DFT results

r2SCAN predicts that Ti3TaMn2 (space group P4/mmm) has an absolute local spin moment on Mn including SOC of 1.36 Bohr magnetons and a net spin moment with SOC of 1.01 μB per formula unit.
r2SCAN+U gives sodium chromium pyrophosphate (space group P2_1/c) a Na-site V_zz of -1.14 ×10²¹ V/m², an electric field gradient asymmetry η at the sodium nucleus of 0.31, an absolute value of the nuclear quadrupole coupling constant of sodium of 2.87 MHz, a highest ν_NQR(Na) of 1.46 MHz, a Cr-site V_zz of 0.41 ×10²¹ V/m² and an electric field gradient asymmetry η at the chromium nucleus of 0.24.
r2SCAN+U+rVV10 and HSE06 gives Mn2ZrF8·6H2O (space group C2/c) a clamped-ion dielectric permittivity ε(∞) of 2.25, an ε_ion of 4.16, a refraction index of 1.50, a refractive index anisotropy (Δn) of 0.017, a reflectance in the transparent region below the gap of 0.040 and a clamped-ion polarisability of 18.3 Å³ per formula unit.
r2SCAN gives Zn3Rh4Zr (space group R-3m) a real part of the dielectric constant at a wavelength of 633 nm of 2.8 and an imaginary permittivity ε″ at 633 nm of 22.
r2SCAN gives Sc8Ge3PTe4 (space group R-3m) a Ge-site V_zz of 0.60 ×10²¹ V/m², an electric field gradient asymmetry η at the germanium nucleus of 0.32, an absolute value of the nuclear quadrupole coupling constant of germanium of 2.84 MHz, a highest ν_NQR(Ge) of 0.470 MHz, a P-site V_zz of 0.10 ×10²¹ V/m² and an electric field gradient asymmetry η at the phosphorus nucleus of 0.00.
r2SCAN gives BaY2Si3O10 (space group P21/m) (at 300 K) a frequency below which phonons contribute 50% of κ_L of 52 1/cm and a frequency below which phonons contribute 90% of κ_L of 211 1/cm.
r2SCAN+rVV10 gives C15H13F (space group Cc) a ⟨q_Bader⟩(C) of 0.00 e, a ⟨q_Bader⟩(H) of 0.05 e and a ⟨q_Bader⟩(F) of -0.69 e.
PBEsol predicts that Zr3Ga5 (space group Pmmm) (on the lattice of Ti3Ga5) (remark: without LO-TO splitting) has a highest-frequency Γ mode without LO–TO splitting of 310 1/cm.
r2SCAN+U predicts that TaMn2Ba3O9 (space group C2/m) has a per-atom electron population of the occupied Ba(5p) states of 5.9, an occupied Ba 5p band centre relative to the VBM of -10.61 eV, a per-atom electron population of the occupied Mn(3d) states of 4.9, an occupied Mn 3d band centre relative to the VBM of -4.09 eV, a per-atom electron population of the occupied Ta(5d) states of 2.5 and an occupied Ta 5d band centre relative to the VBM of -4.17 eV.
r2SCAN+rVV10 with HSE06 band edges gives As on S's site in InS (space group R3m) (site 3a at 0 0 0.5, in the growth that favours it most) a formation energy at the VBM for charge state 0 of 1.48 eV and a formation energy at the VBM for charge state -1 of 1.79 eV.
HLE17 predicts that In2B4PSb5 (space group P3m1) has a DOS within ~0.4 eV of E_F of 0.342 states/eV per atom.
HSE06 gives Ba2AuAs (space group R3m) a computed band gap of 1.1 eV.